DFT results

Ag2Ta4O11 (R-3c) / HSE / total magnetic moment 0.00 μB/formula unit
CdVO3 (Pnma) / BEEF-vdW / total magnetic moment 1.0 μB/formula unit
Hg2As3Br (C2/c) / r²SCAN / total magnetic moment 0.00 μB/formula unit
LaCoP4 (Pbam) / GGA-PBE / total magnetic moment 0.00 μB/formula unit
HgGeSe (Cmme) / r²SCAN+rVV10 / total magnetic moment 0.00 μB/formula unit
Tl2YAuS3 (C2/c) / r²SCAN+rVV10 / total magnetic moment 0.00 μB/formula unit
Fe2Ni6Pt (C2/m) / r²SCAN / total magnetic moment 10.73 μB/formula unit
ilmenite-type NiMnO3 / r²SCAN+U / total magnetic moment 1.0 μB/formula unit
Hf4Mn2Fe3Co3 (P-1) / r²SCAN (remark: another spin order may be lower) / total magnetic moment 14.07 μB/formula unit
Cu5GeP (P4/mmm) / r²SCAN / total magnetic moment 0.00 μB/formula unit
CoZnCr4O8 (F-43m) / LDA (remark: other calculations of this phase find no net moment) / total magnetic moment 14.75 μB/formula unit
Ni3V2O8 (P2_1/c) / r²SCAN / total magnetic moment 0.00 μB/formula unit
Cs3AsO4 (I-42m) / r²SCAN / total magnetic moment 0.00 μB/formula unit
Mn12Ge11O33(CO3) (P1) / HSE (remark: the magnetic order is undecided) / total magnetic moment 0.00 μB/formula unit
CoMnWO6 (P-31c) / r²SCAN+U / total magnetic moment 0.00 μB/formula unit
MnCoBi2Sb2 (Pm) / GGA-PBEsol (remark: another spin order may be lower) / total magnetic moment 2.40 μB/formula unit
LiGaSi2O6 (C2) / r²SCAN / total magnetic moment 0.00 μB/formula unit
Hf3Ni2 (P4/mbm) / r²SCAN / total magnetic moment 0.00 μB/formula unit
tetragonal LaBiOS2 / r²SCAN+rVV10 / total magnetic moment 0.00 μB/formula unit
HoRh (Pm-3m) / r²SCAN (remark: 4f moments left out) / total magnetic moment 0.00 μB/formula unit
CrNi7 (P4/mmm) / HLE17 / total magnetic moment 6.95 μB/formula unit
Ga2(HPO3)3·H2O (P1) / GGA-PBE / total magnetic moment 0.00 μB/formula unit
Ti5S8 (C2/m) / r²SCAN / total magnetic moment 0.00 μB/formula unit
SrCoIrGe2 (I-4m2) / r²SCAN / total magnetic moment 0.00 μB/formula unit
ZrTa2Fe3 (P4/mmm) / MN15-L (remark: doubtful) / total magnetic moment 1.26 μB/formula unit
Ba8Cu4(NO4)(AsO4)7 (Pm) / r²SCAN+U / total magnetic moment 0.00 μB/formula unit
SrCrSiS4 (I-4) / r²SCAN+rVV10 / total magnetic moment 0.00 μB/formula unit
K2NiF4-type Sr2VO4 / optB88-vdW (remark: other calculations of this phase find no net moment) / total magnetic moment 0.83 μB/formula unit
MnIr2Ge (Fm-3m) / r²SCAN (remark: another spin order may be lower) / total magnetic moment 5.00 μB/formula unit
Th2N2Se (P-3m1) / HSE / total magnetic moment 0.00 μB/formula unit
O3-type NaCrS2 / r²SCAN / total magnetic moment 3.0 μB/formula unit
SiSeS (P21/c) / HSE06+D3 / total magnetic moment 0.00 μB/formula unit